Simulation summary

Ce1 Cl6 Pt1 in #12 by r2SCAN+rVV10 -> average volume per atom 27.2 Å³/atom
Cu2 In1 Sn1 in #164, 2/2 superlattice by GGA-PBEsol -> average volume per atom 18.1 Å³/atom
Bi1 O6 Ta1 Zr1 in #163 by r²SCAN -> average volume per atom 13.8 Å³/atom
LiNbO3-type ZnSnO3 by r²SCAN -> average volume per atom 11.2 Å³/atom
Mn5Fe2Ni7 in P4/mmm, +3.6% biaxial strain in the (001) plane by MEAM (force field) -> average volume per atom 11.9 Å³/atom
Cr1 Fe6 Ge1 in #123 by r²SCAN -> average volume per atom 12.0 Å³/atom
C16H12CoO6 in #14 by r2SCAN+rVV10 -> average volume per atom 9.4 Å³/atom
Ga6 La1 Pt4 in #187 by r²SCAN -> average volume per atom 17.3 Å³/atom